Simulation summary

DFT (PBEsol) predicts that rocksalt mercuric oxide (Fm3̄m) (started as rocksalt) (remark: doubtful) has a refractive index at 193 nm of 1.532. When HgO (montroydite, orthorhombic, Pnma) is measured, the refractive index is 2.5 (at 589 nm, single value).